DFT results

lithium scandate in I4$_{1}$/amd by r2SCAN meta-GGA => F$_{vib}$ including zero-point energy at 50 K 68 meV/atom, F$_{vib}$ including zero-point energy at 100 K 67 meV/atom, F$_{vib}$ including zero-point energy at 200 K 60 meV/atom, F$_{vib}$ including zero-point energy at 298 K 47 meV/atom, F$_{vib}$ including zero-point energy at 600 K -31 meV/atom, F$_{vib}$ including zero-point energy at 1000 K -190 meV/atom
NaLiNbBr$_{6}$ in P$\bar{3}$1c by r2SCAN+rVV10 => hole effective mass in the ab plane 2.7 mₑ, hole effective mass along c 2.5 mₑ
Na$_{3}$(SeO$_{4}$)F in P$\bar{4}$3m by r2SCAN meta-GGA => V$_{zz}$(Na) -0.20 ×10²¹ V/m², EFG asymmetry (Na) 0.00, absolute value of the nuclear quadrupole coupling constant of sodium 0.502 MHz, maximum sodium nuclear quadrupole resonance (NQR) frequency 0.251 MHz, V$_{zz}$(Se) 0.00 ×10²¹ V/m², V$_{zz}$(O) 16.5 ×10²¹ V/m²
RhCoY2B2N2 in P-4m2 by r2SCAN meta-GGA => absorptive part ε$_{2}$ of the interband dielectric function averaged from 800 to 2500 nm 25
Ca2PaPuN4 in P2/m by r2SCAN meta-GGA => net magnetization 0.62 μB/atom
CuTaF$_{6}$ in C2/m by r2SCAN+rVV10 => average Bader charge of Cu 0.90 e, average Bader charge of Ta 3.26 e, average Bader charge of F -0.69 e
TaTi$_{5}$C$_{3}$ in R3 by PET-MAD-S 1.6 (machine-learned potential) => softest optical mode frequency at q = 0 (negative if unstable) 173.3 cm⁻¹
KDyTe2 in R-3m by DFT (PBEsol) => softest optical mode frequency at q = 0 (negative if unstable) 88.80 cm⁻¹
Ca$_{3}$PbTe$_{4}$ in Pmmm by r2SCAN shifted to the HSE06 gap+SOC => refractive index at 589 nm for light polarized along a 3.39, RI at 589 nm (along b) 3.96, refractive index at 589 nm for light polarized along c 3.28
NiHf$_{2}$S$_{4}$ in Cm by r2SCAN meta-GGA => valence-band separation E$_{v1}$ − E$_{v2}$ 0.17 eV
LiNbOsPb in F$\bar{4}$3m, at the lattice parameters of LiNbOsSn by DFT (PBEsol) (remark: without LO-TO splitting) => highest-frequency Γ mode without LO–TO splitting 404 cm⁻¹
CaNb$_{2}$O$_{4}$ in Pbcm by Boltzmann equation in r2SCAN => proportion of the phonon thermal conductivity due to interband tunnelling at 300 K in r2SCAN 1.34 %, max-to-min anisotropy ratio of the phonon thermal conductivity at 300 K from r²SCAN BTE calculations 3.01, worst-direction phonon thermal conductivity k$_{ph}$ at 300 K (Boltzmann transport, r2SCAN) 11.44 W/m·K, mean relative phonon linewidth at 300 K (r2SCAN) 0.6 %, mean κ$_{lat}$ at T = 300 K obtained by solving the phonon Boltzmann equation with r2SCAN force constants 25.95 W/m·K